Computed values

With r2SCAN + spin-orbit coupling, we obtain for electrons as charge carriers in In2ScYO6 [R3, no. 146] a maximum power factor divided by relaxation time at 300 K of 2.6 ×10¹⁰ W/(m K² s), a maximum power factor divided by relaxation time at 600 K of 7.2 ×10¹⁰ W/(m K² s) and a maximum power factor divided by relaxation time at 900 K of 13 ×10¹⁰ W/(m K² s).